Calculated properties

Task: estimate the DFT (r2SCAN) result for the 193Ir nuclear gamma resonance (NGR) spectrum of GaIr2LaSi (I4mm).
Answer: isomer shift against Ir metal (Ir) -0.15 mm/s

Q: What does DFT (r2SCAN) give for the 193Ir nuclear gamma resonance (NGR) spectrum of Ga3IrTi2 (P6_3/mmc)?
A: The isomer shift against Ir metal (Ir) is 0.57 mm/s.